crystal; space group; functional; remark; result
Au2 Si2 Y1; I4/mmm; r2SCAN; -; "highest phonon frequency 481 cm-1; mean phonon frequency 168 cm-1; Debye temperature of the mean phonon frequency 323 K; widest phonon gap 137 cm-1; zero point energy 31.3 meV/atom; isochoric specific heat at 298 K 0.214 J/(g K)"
SrCaPb; Pnma; r2SCAN; -; "highest phonon frequency 190 cm-1; mean phonon frequency 102 cm-1; Debye temperature of the mean phonon frequency 195 K; widest phonon gap 29 cm-1; zero point energy 18.9 meV/atom; isochoric specific heat at 298 K 0.218 J/(g K)"
Co2 Ni1 O4 Si1; Cm; r2SCAN+U; may be too low, without LO-TO splitting; highest phonon frequency 967 cm-1
Pd2P2O7 (palladium(II) diphosphate); C2/c; r2SCAN; -; "highest phonon frequency 1217 cm-1; highest longitudinal phonon frequency at gamma 1210 cm-1; mean phonon frequency 488 cm-1; Debye temperature of the mean phonon frequency 936 K; widest phonon gap 129 cm-1; zero point energy 90.7 meV/atom"